Computed values

| Compound | Theory | Remark | Result |
|---|---|---|---|
| β-Al₁.₅In₀.₅O₃/β-AlGaO₃ interface, pseudomorphic on β-Ga₂O₃(010) | a dielectric-dependent hybrid + spin-orbit coupling | this method failed a lab check: barrier for holes | band offset VBM(β-Al₁.₅In₀.₅O₃) − VBM(β-AlGaO₃) -0.233 eV |
| Al₀.₅Ga₀.₅As/Zn₀.₆₈₇₅Cd₀.₃₁₂₅S interface, pseudomorphic on GaAs(110) | HSE06 + spin-orbit coupling | - | band offset VBM(Al₀.₅Ga₀.₅As) − VBM(Zn₀.₆₈₇₅Cd₀.₃₁₂₅S) 1.26 eV; calculated bandgap of Al₀.₅Ga₀.₅As 1.94 eV; calculated bandgap of Zn₀.₆₈₇₅Cd₀.₃₁₂₅S 2.57 eV |